Compound; Symmetry; System; Theory; Remark; Result
Mo2Cs2O7; #12; -; r2SCAN+rVV10; -; "Mo quadrupolar coupling constant C_Q (absolute value) 1.68 MHz; highest Mo NQR frequency 0.453 MHz"
SnTiO4; #8; -; r²SCAN; -; formation energy -2.56 eV atom⁻¹
Zr2GeSi; #11; -; r²SCAN; -; "rigidity modulus 86.3 GPa; Young's modulus (Y) 215 GPa; Poisson coefficient 0.25; volumetric mass density 6.47 g/cm³; B 141 GPa; universal anisotropy factor A_U 0.74"
Ga8InAg6; #148; -; r²SCAN; metallic, and in good metals electrons carry most of the heat; "B/G 5.73; longitudinal sound velocity 3.34 km/s; v_t 1.26 km/s; average sound velocity 1.43 km/s; Debye temp. 161 K; κ_min 0.47 W/(m K)"
CdNa2O2; #139; -; GGA-PBEsol; -; formation energy -1.15 eV atom⁻¹
IrSr2; #225; -; r²SCAN; -; "visible light transmittance of a 10 nm film 50 %; average interband ε₂ between 800 and 2500 nm 6.5"
RhTl3Na2F9; #164; -; r²SCAN; -; V/N 15.9 Å3/atom
SnMg2GeP4; #82; -; HSE; -; effective mass of electrons 0.40 m_e
MgCu2O4; #88; gap: own, wavelength: 365, period: 100, width: 30, height: 150; r2SCAN, with independent particles; -; "n_film(365 nm) 1.77; thin-film extinction coefficient (k) at λ = 365 nm 2.25"
ZrNiBi2O6; #14; -; r2SCAN+U; -; bulk modulus B 156 GPa
NbMnF6(101) surface; #2; F termination above 2 F; r2SCAN+U; -; "on-site magnetic moment μ of the outermost Nb atoms 0.43 Bohr magnetons; on-site magnetic moment μ of the outermost Mn atoms 4.18 Bohr magnetons"
GaPt6Mn; #123; -; r²SCAN; -; "second-order elastic constant C11 303 GPa; second-order elastic constant C12 194 GPa; second-order elastic constant C13 197 GPa; second-order elastic constant C33 306 GPa; second-order elastic constant C44 92.2 GPa; second-order elastic constant C66 94.0 GPa"